First-principles data

MnZrI6 in P-31c was studied in r²SCAN+rVV10, where its conventional cell volume equals 599.5 Å³, its number of atoms in the cell equals 16 and its volume per atom equals 37.47 Å³.

MnCo3PtNi3 in P-4m2 was studied in PBEsol, where its cell volume V (Z = 1) equals 89.90 Å³.

Cs3Hg2MnCl9 in R-3m was studied in r²SCAN+U+rVV10, where its unit cell volume (hexagonal axes, Z = 3) equals 1322 Å³.

Zr4GeC2 in Cmcm, #63 was studied in r²SCAN+rVV10, where its volume of the conventional unit cell equals 455.3 Å³ and its number of atoms in the cell equals 28.

BaPbSn2 in P4/mmm, #123 was studied in r2SCAN, where its unit cell volume (4 atoms) equals 126.4 Å³ and its volume per atom equals 31.61 Å³.

Within vdW-DF-cx, AgCu2PSe4 in I-42m, #121 is found to have a cell volume V of 350.8 Å³ and a number of formula units Z of 2.

TiAg2Al3 in Pm, #6 was studied in HSE06, where its volume of the conventional unit cell (6 atoms) equals 98.65 Å³.

Sr3MnTiO7 in I4mm, #107 was studied in r²SCAN+U, where its unit cell volume (24 atoms) equals 300.2 Å³.

perovskite NaMnF3 was studied in PBE, where its cell volume equals 263.2 Å³ and its number of atoms in the cell equals 20.

orthorhombic MgSiN2 was studied in PBEsol, where its unit-cell volume (16 atoms) equals 170.5 Å³.

WP in P-6m2, #187 was studied in MACE-MPA-0 (machine-learned potential), where its cell volume equals 28.77 Å³, its number of atoms in the cell equals 2 and its volume per atom equals 14.38 Å³.

Within PBE, In3P2As in P3m1, #156 is found to have a unit cell volume (6 atoms) of 164.1 Å³.

MoPd6Ga in P4/mmm, #123 was studied in r2SCAN, where its volume of the unit cell (8 atoms) equals 118.4 Å³.

Within PET-OMAD-S (machine-learned potential), Sb4AlNAs4 in I-4, #82 is found to have a conventional cell volume of 476.3 Å³ and a number of formula units Z of 2.

CrMo3O12 in Pm, #6 was studied in rVV10, where its volume of the unit cell (Z = 1) equals 202.7 Å³.

Within rSCAN, Ca2SeTe in P4/mmm, #123 is found to have a unit cell volume of 117.8 Å³ and a number of formula units Z of 1.

HgZn3SeTe3 in Amm2, #38 was studied in r²SCAN+D4, where its volume of the conventional unit cell equals 453.9 Å³ and its number of formula units Z equals 2.

wurtzite ZnSe was studied in LDA, where its unit-cell volume equals 87.32 Å³ and its number of formula units Z equals 2.

Within HSE03, Pd2PtAl in P4/mmm, #123 is found to have a volume of the unit cell of 58.10 Å³ and a number of atoms in the cell of 4.

Within MACE-MPA-0 (machine-learned potential), PbGe8C in R3m, #160 is found to have a volume of the conventional unit cell (hexagonal axes) of 682.6 Å³ and a number of formula units Z of 3.

Pr2Ta3O8Se2 in Pnnm was studied in r2SCAN, where its unit-cell volume equals 904.8 Å³ and its number of formula units Z equals 4.

Within r2SCAN, Co7Zn in Im-3m is found to have a unit cell volume (16 atoms) of 178.9 Å³.

Within HSE06, Ba2SrSb2AsP3 in Cm, #8 is found to have a unit cell volume of 525.1 Å³ and a number of formula units Z of 2.

ordered Na0.2Li0.8 in R-3m, #166 was studied in PBE, where its unit cell volume (hexagonal axes, 15 atoms) equals 353.6 Å³ and its volume per atom equals 23.57 Å³.

Cd4SSeTe2 in R3m was studied in LDA, where its conventional cell volume (hexagonal axes) equals 709.7 Å³ and its number of atoms in the cell equals 24.

Y2LuScO6 in P-6m2, #187 was studied in LDA, where its cell volume equals 134.1 Å³ and its number of formula units Z equals 1.

Sr2RuSe4 in I4/mmm, #139 was studied in PBEsol, where its volume of the conventional unit cell equals 357.6 Å³ and its number of formula units Z equals 2.

Ba4Y2Cu6O13 in Pmmm was studied in r2SCAN, where its conventional cell volume (Z = 1) equals 348.0 Å³.

Within LDA, Al6PAs3Sb2 in Pmm2, #25 is found to have a unit cell volume of 288.3 Å³ and a number of atoms in the cell of 12.

Li2PdNbO2 in P-6m2 was studied in r2SCAN, where its cell volume V equals 70.08 Å³ and its number of formula units Z equals 1.

Within PBEsol, Zr3HfCr2N6 in P-62m, #189 is found to have a cell volume V of 126.4 Å³ and a number of formula units Z of 1.

BaSr7Cu3Co5O24 in Cm, #8 was studied in r²SCAN+U, where its volume of the conventional unit cell equals 914.4 Å³ and its number of formula units Z equals 2.